First-principles data

r2SCAN+U+rVV10 run on C₆H₁₈N₂O₁₀Te₂V₂ [P2₁/c] finished: m_e* along c = 6.8 mₑ, m_e*[010] = 12 mₑ
r2SCAN+rVV10 run on Tl3Tb2YTe6 [C2/m] finished: conduction-band effective mass along a = 0.40 mₑ, m_e*[010] = 0.40 mₑ, electron effective mass perpendicular to the ab plane = 5.2 mₑ
r2SCAN meta-GGA run on Ba2HfTiN4 [P4mm] finished: electron eff. mass (ab plane) = 0.24 mₑ
r2SCAN+rVV10 run on BaCdSbCl [P4/nmm] finished: electron eff. mass (ab plane) = 0.13 mₑ, m_e* along c = 1.9 mₑ
r2SCAN+rVV10 run on Al2SnOCl6 [P21/c] finished: m_e*[010] = 3.4 mₑ, conduction-band effective mass at 5° from the a axis = 3.5 mₑ, electron mass 5° off the ab-plane normal = 7.7 mₑ
r2SCAN meta-GGA run on Cs₄Mg₂PbSn [Amm2] finished: conduction-band effective mass along a = 0.27 mₑ, m_e*[010] = 0.32 mₑ, m_e* along c = 0.36 mₑ
r2SCAN+U run on Eu₂NbVO₆ [P2₁/c] finished: conduction-band effective mass at 12° from the a axis = 9.5 mₑ, electron mass 12° off the ab-plane normal = 11 mₑ, m_e*[010] = 14 mₑ
r2SCAN+rVV10 run on In₂(C₂O₄)(SeO₃)₂·4H₂O [P1̄] finished: effective mass of electrons at an angle of 12° to the crystallographic b axis = 3.2 mₑ, conduction-band effective mass 21° off the bc-plane normal = 7.9 mₑ
r2SCAN+rVV10 run on CH3NH3SnBr3 [Pm] finished: m_e*[010] = 0.19 mₑ, conduction-band effective mass at 9° from the a axis = 0.59 mₑ, electron mass 9° off the ab-plane normal = 0.92 mₑ
r2SCAN+U run on V₃O₄F₂ [P1] finished: m_e* (20° from [11̄0]) = 1.2 mₑ, m_e* (7° from [011̄]) = 5.1 mₑ, m_e* (19° from [111]) = 17 mₑ
r2SCAN+rVV10 run on KCdPdCl₆ [C2] finished: m_e* (18° from [101]) = 13 mₑ, m_e*[010] = 14 mₑ, m_e* (18° from [101̄]) = 39 mₑ
r2SCAN+U run on Cd₂Mn₃O₈ [C2/m] finished: m_e*[010] = 1.4 mₑ, conduction-band effective mass 7° off the bc-plane normal = 1.5 mₑ, electron m* at 7° relative to the c axis = 2.3 mₑ
r2SCAN meta-GGA run on Cu₆GeWSe₈ [P6₃mc] finished: electron eff. mass (ab plane) = 0.17 mₑ, m_e* along c = 0.22 mₑ
r2SCAN meta-GGA run on Bi₃O₄Br [Pnna] finished: conduction-band effective mass along a = 0.32 mₑ, m_e* along c = 0.35 mₑ, m_e*[010] = 0.51 mₑ
r2SCAN meta-GGA run on Y₅Ir₂O₁₂ [C2/m] finished: conduction-band effective mass at 2° from the a axis = 14 mₑ, m_e*[010] = 27 mₑ, electron mass 2° off the ab-plane normal = 32 mₑ
r2SCAN+rVV10 run on InPS₄ [P2₁/c] finished: m_e*[010] = 0.59 mₑ, electron mass 2° off the ab-plane normal = 0.67 mₑ, conduction-band effective mass at 2° from the a axis = 1.2 mₑ
r2SCAN+rVV10 run on C₈H₈Cl₂CoN₂S₂ [C2/c] finished: conduction-band effective mass 12° off the bc-plane normal = 1.6 mₑ, electron m* at 12° relative to the c axis = 5.9 mₑ, m_e*[010] = 21 mₑ
r2SCAN meta-GGA run on BaNd₂Ti₃O₁₀ [Cmcm] finished: conduction-band effective mass along a = 0.44 mₑ, m_e* along c = 0.51 mₑ
r2SCAN+U run on Li₆FeO₄ [P4₂/nmc] finished: electron eff. mass (ab plane) = 0.65 mₑ, m_e* along c = 0.63 mₑ
r2SCAN meta-GGA run on RbAuC₂ [P4/mmm] finished: electron eff. mass (ab plane) = 0.93 mₑ, m_e* along c = 0.22 mₑ
r2SCAN+rVV10 run on C₁₃H₁₀O₄S₂ [P2₁/m] finished: electron m* at 5° relative to the c axis = 1.8 mₑ, conduction-band effective mass 5° off the bc-plane normal = 2.8 mₑ, m_e*[010] = 9.4 mₑ
r2SCAN+U run on BaCoSbO₅ [C2/c] finished: conduction-band effective mass 7° off the bc-plane normal = 9.0 mₑ, m_e*[010] = 10 mₑ, electron m* at 7° relative to the c axis = 23 mₑ
r2SCAN+rVV10 run on C₂₄H₂₈N₂ [P1̄] finished: m_e* (11° from [101]) = 0.64 mₑ, conduction-band effective mass at 19° from the a axis = 3.6 mₑ, effective mass of electrons (8° from the normal to the a–c plane) = 9.0 mₑ
r2SCAN meta-GGA run on BaSr₂RhO₆ [P2₁/c] finished: m_e*[010] = 3.9 mₑ, m_e* along c = 5.6 mₑ
r2SCAN+U run on FrMnAlF6 [Imma] finished: conduction-band effective mass along a = 0.45 mₑ, m_e* along c = 0.46 mₑ, m_e*[010] = 0.46 mₑ
r2SCAN+rVV10 run on RbNaYCl₅ [C2/c] finished: electron m* at 3° relative to the c axis = 0.82 mₑ, conduction-band effective mass 3° off the bc-plane normal = 7.0 mₑ, m_e*[010] = 24 mₑ
r2SCAN+U run on Ni₃Ti₃Te₂O₁₆ [Cm] finished: m_e*[010] = 1.2 mₑ
r2SCAN+U run on CdMnO₃ [R3̄] finished: electron eff. mass (ab plane) = 2.4 mₑ, m_e* along c = 1.6 mₑ
r2SCAN meta-GGA run on ZrTi₂Pt₄Sb₄ [I4̄2m] finished: electron eff. mass (ab plane) = 1.7 mₑ, m_e* along c = 0.53 mₑ
r2SCAN+rVV10 run on SrReCl₆ [R3̄] finished: electron eff. mass (ab plane) = 5.6 mₑ, m_e* along c = 4.2 mₑ
r2SCAN meta-GGA run on LaCeAg₂O₂Se₂ [P4mm] finished: electron eff. mass (ab plane) = 0.30 mₑ, m_e* along c = 0.37 mₑ
r2SCAN+U run on Ac₂CuCoO₆ [C2/m] finished: electron mass 2° off the ab-plane normal = 0.57 mₑ, m_e*[010] = 0.58 mₑ, conduction-band effective mass at 2° from the a axis = 1.9 mₑ